[r2SCAN] C2OZr3 [C2/m], substitutional fluorine impurity at the oxygen site (F_{O}), substituted fraction x = 1/6: substitutional energy = 1.24 eV
[r2SCAN] Ge2HfSi6Ti3 [C2], substitutional aluminum impurity at the germanium site (Al_{Ge}) (10-fold site), substituted fraction x = 1/6: substitutional energy = 0.05 eV
[SevenNet-l3i5 (machine-learned potential)] RbLiBr2 [P4/nmm], Te substituting for Br (6-fold site), 1 in 16 (remark: doubtful: the cell's symmetry or starting geometry may have kept it from a lower structure): substitutional energy = 2.64 eV
[PBEsol] C5Ti4W4 [R3m], substitutional vanadium impurity at the titanium site (3-fold site), substituted fraction x = 1/8: substitutional energy = 0.77 eV
[HSE06] Al4AsGaP4 [I-4], substitutional antimony impurity at the phosphorus site (Sb_{P}), substituted fraction x = 1/16 (remark: doubtful: it includes the strain energy of another functional's geometry): substitutional energy = 1.22 eV
[PET-OMat-S (machine-learned potential)] Ag5Pt4 [I4/mmm], substitutional zinc impurity at the platinum site (Zn_{Pt}), substituted fraction x = 1/12: substitutional energy = -1.04 eV
[HSE06] La3Ru [Pnma], substitutional osmium impurity at the ruthenium site (Os_{Ru}), substituted fraction x = 1/8 (remark: doubtful: the cell isn't fully relaxed): substitutional energy = 0.55 eV
[PBEsol] Al2Ga2NP3 [Pm], substitutional cadmium impurity at the aluminum site (Cd_{Al}) (site 1 of 4), substituted fraction x = 1/8: substitutional energy = 2.10 eV